First-principles data

With HSE06 + spin-orbit coupling, we obtain for holes in CuMg14AlO16 (P4/mmm) a Seebeck coefficient (1e+18 cm⁻³ doping, 900 K) of 734 μV/K, a Seebeck coefficient (1e+19 cm⁻³ doping, 900 K) of 535 μV/K, a Seebeck coefficient (1e+20 cm⁻³ doping, 900 K) of 335 μV/K and a Seebeck coefficient (1e+21 cm⁻³ doping, 900 K) of 125 μV/K.

With r2SCAN + spin-orbit coupling, we obtain for holes in InS (P63/mmc) a Seebeck coefficient (1e+18 cm⁻³ doping, 900 K) of 607 μV/K, a Seebeck coefficient (1e+19 cm⁻³ doping, 900 K) of 409 μV/K and a Seebeck coefficient (1e+20 cm⁻³ doping, 900 K) of 217 μV/K.

With r2SCAN + spin-orbit coupling, we obtain for negative charge carriers (e⁻) in Pb(SeO3)2 (P21/c) a Seebeck coefficient (1e+18 cm⁻³ doping, 900 K) of -674 μV/K, a Seebeck coefficient (1e+19 cm⁻³ doping, 900 K) of -476 μV/K, a Seebeck coefficient (1e+20 cm⁻³ doping, 900 K) of -281 μV/K and a Seebeck coefficient (1e+21 cm⁻³ doping, 900 K) of -106 μV/K.

Calculations on holes in the valence band of Ba3Mg2Cu2P4 (P-3m1) with r2SCAN + spin-orbit coupling (remark: The undoped crystal's own electrons and holes change the coefficient by 10 μV/K or more up to 10¹⁸ per cm³ at 300 K, up to 10¹⁹ at 600 K and up to 10²⁰ at 900 K, and the second set's often at heavier doping and lower temperature too. Those values hang on the gap, and on giving electrons and holes the same relaxation time. r2SCAN usually makes a gap too narrow. HSE06 gives these bands a gap of 0.72 eV) yield a Seebeck coefficient (1e+18 cm⁻³ doping, 900 K) of 54 μV/K, a Seebeck coefficient (1e+19 cm⁻³ doping, 900 K) of 88 μV/K, a Seebeck coefficient (1e+20 cm⁻³ doping, 900 K) of 167 μV/K and a Seebeck coefficient (1e+21 cm⁻³ doping, 900 K) of 73 μV/K.

Calculations on holes in the valence band of HfSn(PO4)2 (C2/m) with r2SCAN + spin-orbit coupling yield a Seebeck coefficient (1e+18 cm⁻³ doping, 900 K) of 763 μV/K, a Seebeck coefficient (1e+19 cm⁻³ doping, 900 K) of 565 μV/K, a Seebeck coefficient (1e+20 cm⁻³ doping, 900 K) of 367 μV/K and a Seebeck coefficient (1e+21 cm⁻³ doping, 900 K) of 171 μV/K.

With r2SCAN + spin-orbit coupling, we obtain for holes in Sr4Hf3ZrO12 (P-1) a Seebeck coefficient (1e+18 cm⁻³ doping, 900 K) of 902 μV/K, a Seebeck coefficient (1e+19 cm⁻³ doping, 900 K) of 703 μV/K, a Seebeck coefficient (1e+20 cm⁻³ doping, 900 K) of 505 μV/K and a Seebeck coefficient (1e+21 cm⁻³ doping, 900 K) of 307 μV/K.

With HSE06 + spin-orbit coupling, we obtain for holes in the valence band of Rb2Pt3S4 (Fmmm) a Seebeck coefficient (1e+18 cm⁻³ doping, 900 K) of 702 μV/K, a Seebeck coefficient (1e+19 cm⁻³ doping, 900 K) of 504 μV/K, a Seebeck coefficient (1e+20 cm⁻³ doping, 900 K) of 310 μV/K and a Seebeck coefficient (1e+21 cm⁻³ doping, 900 K) of 139 μV/K.

Calculations on holes in the valence band of GeSi3O8 (P3221) with r2SCAN + spin-orbit coupling (remark: The holes are so heavy that they may hop rather than move in bands, which the calculation assumes) yield a Seebeck coefficient (1e+18 cm⁻³ doping, 900 K) of 888 μV/K, a Seebeck coefficient (1e+19 cm⁻³ doping, 900 K) of 690 μV/K, a Seebeck coefficient (1e+20 cm⁻³ doping, 900 K) of 491 μV/K and a Seebeck coefficient (1e+21 cm⁻³ doping, 900 K) of 293 μV/K.

With HSE06 + spin-orbit coupling, we obtain for holes in the valence band of BiTeI (bismuth telluroiodide) (P3m1) a Seebeck coefficient (1e+18 cm⁻³ doping, 900 K) of -15 μV/K, a Seebeck coefficient (1e+19 cm⁻³ doping, 900 K) of 290 μV/K, a Seebeck coefficient (1e+20 cm⁻³ doping, 900 K) of 224 μV/K and a Seebeck coefficient (1e+21 cm⁻³ doping, 900 K) of 103 μV/K.

Calculations on electrons in ScAlCO (P63mc) with r2SCAN + spin-orbit coupling yield a Seebeck coefficient (1e+18 cm⁻³ doping, 900 K) of -742 μV/K, a Seebeck coefficient (1e+19 cm⁻³ doping, 900 K) of -545 μV/K, a Seebeck coefficient (1e+20 cm⁻³ doping, 900 K) of -349 μV/K and a Seebeck coefficient (1e+21 cm⁻³ doping, 900 K) of -167 μV/K.

With HSE06 + spin-orbit coupling, we obtain for negative charge carriers (e⁻) in BaAg2GeS4 (I-42m) a Seebeck coefficient (1e+18 cm⁻³ doping, 900 K) of -457 μV/K, a Seebeck coefficient (1e+19 cm⁻³ doping, 900 K) of -264 μV/K and a Seebeck coefficient (1e+20 cm⁻³ doping, 900 K) of -108 μV/K.

With r2SCAN + spin-orbit coupling, we obtain for holes in the valence band of Ga2Al4O9 (P-3c1) a Seebeck coefficient (1e+18 cm⁻³ doping, 900 K) of 851 μV/K, a Seebeck coefficient (1e+19 cm⁻³ doping, 900 K) of 653 μV/K, a Seebeck coefficient (1e+20 cm⁻³ doping, 900 K) of 454 μV/K and a Seebeck coefficient (1e+21 cm⁻³ doping, 900 K) of 258 μV/K.